Simulation summary

formula & space group & method & result \\
\hline
rhombohedral Fe3GaN & #166 & r²SCAN & volume of the conventional unit cell (hexagonal axes, Z = 3) 167.1 Å³ \\
monoclinic AlB2N2Sb & #8 & rVV10 & cell volume (Z = 2) 194.7 Å³ \\
rhombohedral BaSrSbCl & #160 & PBEsol+D3(BJ) & unit cell volume (hexagonal axes) 404.1 Å³; number of atoms in the cell 12 \\
rhombohedral Sn2SbCl & #166 & PET-OMAD-S (machine-learned potential) & unit cell volume (hexagonal axes, Z = 3) 343.8 Å³ \\
tetragonal BVO4 & #141 & GGA-PBEsol & volume of the conventional unit cell (24 atoms) 189.4 Å³ \\
scheelite-type NaBiW2O8 & #82 & HSE & unit cell volume 320.9 Å³; number of formula units Z 2; volume per atom 13.37 Å³ \\
orthorhombic MnFe3Co & #65 & MEAM (force field) & unit cell volume 235.6 Å³; number of formula units Z 4 \\
TlBiF6 & R-3 & r2SCAN+rVV10 & unit-cell volume (hexagonal axes) 377.5 Å³; number of atoms in the cell 24 \\
Ca2MgCl6 & C2/m & r2SCAN+U+rVV10 & unit cell volume (18 atoms) 462.8 Å³ \\
monoclinic TaMo3 & #12 & EAM (force field) & unit cell volume 257.7 Å³; number of formula units Z 4; volume per atom 16.11 Å³ \\
rhombohedral CdIn4As4S & #160 & GGA-PBEsol & cell volume V (hexagonal axes, Z = 3) 829.1 Å³ \\
cubic SrTiO3 & Pm-3m & PET-OMAD-S (machine-learned potential) & cell volume (5 atoms) 58.85 Å³; volume per atom 11.77 Å³ \\